Computed values

Within HSE, Co on Cd's site in CdSiP2 [I-42d] is found to have a (0/-) CTL above the VBM of 1.55 eV and a (0/-) CTL below the CBM of 0.46 eV.